Computed values

With r2SCAN+rVV10, we obtain for Fe7Ni (space group Fm-3m) (remark: not the ground state) a unit cell volume (Z = 4) of 376.9 Å³.
Calculations on Tl2PdS2 (space group Cmc21) with PBEsol yield a cell volume V of 473.2 Å³ and a number of atoms in the cell of 20.
With SevenNet-0 (machine-learned potential), we obtain for CoNiSi4 (space group P4/mmm) a conventional cell volume (6 atoms) of 78.55 Å³.
With r2SCAN, we obtain for Mg2CuIn (space group P63/mmc) a unit-cell volume (Z = 2) of 153.1 Å³ and a volume per atom of 19.14 Å³.
With MACE-MPA-0 (machine-learned potential), we obtain for CoNiFe (space group Imm2) a unit cell volume of 67.60 Å³ and a number of formula units Z of 2.
Calculations on β-Mg2Si with WC yield a unit cell volume (12 atoms) of 258.4 Å³.
With r2SCAN, we obtain for NaLiMnS2 (space group P3m1) a conventional cell volume (5 atoms) of 94.60 Å³.
With GFN1-xTB (tight binding), we obtain for HfTiV2N4 (space group P2/m) (remark: doubtful: it relaxed to a cell whose proportions differ from the given one's by over 8%) a unit cell volume of 68.63 Å³, a number of formula units Z of 1 and a volume per atom of 8.579 Å³.